DFT results

Within DFT-r2SCAN, LaSi in Cmcm is found to have a unit cell volume (8 atoms) of 207.4 Å³.
Ag<sub>2</sub>HgI<sub>4</sub> in P-42m was studied in PET-OMat-S+D3(BJ) (machine-learned potential), where its volume of the conventional unit cell equals 254.9 Å³, its number of formula units Z equals 1 and its volume per atom equals 36.42 Å³.
InLiS in C2/m was studied in DFT-PBEsol, where its conventional cell volume (Z = 8) equals 590.2 Å³.
Within DFT (LDA), CoNi<sub>3</sub>Si<sub>8</sub> in I4/mmm is found to have a volume of the unit cell (Z = 4) of 600.8 Å³.
Within DFT-r2SCAN, PdSn in P2<sub>1</sub>3 is found to have a unit-cell volume of 149.7 Å³, a number of atoms in the cell of 8 and a volume per atom of 18.72 Å³.
Ag<sub>3</sub>PdNi in P2/m was studied in EAM (force field), where its unit-cell volume (10 atoms) equals 155.2 Å³.
Within r2SCAN+U, Ba<sub>2</sub>MnNbO<sub>6</sub> in C2/c is found to have a cell volume V (40 atoms) of 537.6 Å³.
Within r2SCAN+rVV10, ordered Cs<sub>0.5</sub>Na<sub>0.5</sub>HSe in I4/m is found to have a unit-cell volume (24 atoms) of 599.0 Å³.
K2TeO4 in I4/mmm was studied in r2SCAN+D3(BJ), where its unit cell volume equals 205.2 Å³ and its number of formula units Z equals 2.
GaAl2P2As in P3m1 was studied in DFT-PBEsol, where its unit cell volume equals 253.9 Å³ and its number of formula units Z equals 2.
Within PBE+U, HfTiSiGeO8 in I-4m2 is found to have a unit cell volume (24 atoms) of 264.5 Å³ and a volume per atom of 11.02 Å³.
C<sub>3</sub>GeSi<sub>6</sub> in R3m was studied in DFT-HSE06, where its cell volume V (hexagonal axes, 30 atoms) equals 417.7 Å³.
Within r2SCAN+rVV10, W<sub>3</sub>Te<sub>4</sub>Se<sub>2</sub> in C2/c is found to have a cell volume of 871.6 Å³, a number of atoms in the cell of 36 and a volume per atom of 24.21 Å³.
Within DFT-r2SCAN, Cu5Ge2 in Cmcm is found to have a conventional cell volume of 371.0 Å³ and a number of atoms in the cell of 28.
Within DFT-r2SCAN, perovskite CaRhO<sub>3</sub> is found to have a unit-cell volume of 225.2 Å³ and a number of atoms in the cell of 20.
CoNiB<sub>2</sub> in P4/mmm was studied in AM05, where its unit cell volume equals 30.21 Å³ and its number of atoms in the cell equals 4.